According to HSE06+D3(BJ), Bi₂Te₂S in C2/m, monoclinic has a cell volume of 295.1 Å³ and a number of formula units Z of 2.
At the PBE+D3 level, InGaAl4N6 in Cm shows a unit cell volume of 276.4 Å³, a number of atoms in the cell of 24 and a volume per atom of 11.52 Å³.
At the r2SCAN+D3(BJ)-ATM level, PdMgSr in Pnma, orthorhombic shows a volume of the unit cell of 294.0 Å³ and a number of formula units Z of 4.
At the r2SCAN meta-GGA level, SnAlFe₂ in P4/nmm, tetragonal shows a cell volume V (48 atoms) of 785.3 Å³.
According to r2SCAN meta-GGA, Au₃CuMn₅ in C2, monoclinic has a cell volume V (Z = 4) of 551.2 Å³.
At the SevenNet-l3i5+D3(BJ) (machine-learned potential) level, C₁₈H₁₅ClF₃NO in P1, triclinic shows a volume of the conventional unit cell (39 atoms) of 389.7 Å³ and a volume per atom of 9.992 Å³.
According to BEEF-vdW, W₂Nb₃ in C2/m, monoclinic has a unit cell volume of 344.6 Å³ and a number of atoms in the cell of 20.
According to r2SCAN+rVV10, AlGaMgTe₄ in I4̄, tetragonal has a cell volume V (Z = 2) of 447.9 Å³.
According to DFT (PBEsol), Mg5Li in P-62m has a volume of the conventional unit cell (Z = 1) of 131.2 Å³.
According to HSE06 hybrid DFT, PdZrP in P6̄2m, hexagonal has a cell volume V (Z = 3) of 142.8 Å³.
At the SevenNet-0+D3(BJ) (machine-learned potential) level, GaS (gallium(II) sulfide) in P6̄m2, hexagonal shows a unit-cell volume (8 atoms) of 171.0 Å³ and a volume per atom of 21.38 Å³.
According to r2SCAN+rVV10, NiNbTe₅ in Cmcm, orthorhombic has a conventional cell volume (Z = 4) of 745.4 Å³.